Calculated properties

Within r²SCAN, Fe₄SbZr [F-43m] is found to have a net moment of 9.01 μB/formula unit. Within r²SCAN+rVV10, NASICON NZP is found to have a net moment of 0.00 μB/formula unit. Within HSE, Cd₂O₈Sn₃ [P4₃32] is found to have a net moment of 0.00 μB/formula unit. Ni3Os2O8 [P1] was studied in r²SCAN+U, where its net moment equals 2.00 μB/formula unit. Within GGA-PBEsol, Mn3PtN [P-4m2] is found to have a net moment of 0.00 μB/formula unit. Si₆Ti₂W [P6₂22] was studied in r²SCAN, where its net moment equals 0.00 μB/formula unit. AgBaMnNaO₈V₂ [P3m1] was studied in HSE (remark: another spin order may be lower), where its net moment equals 5.00 μB/formula unit. TiVCl6 [Fdd2] was studied in GGA-PBE, where its net moment equals 3.00 μB/formula unit.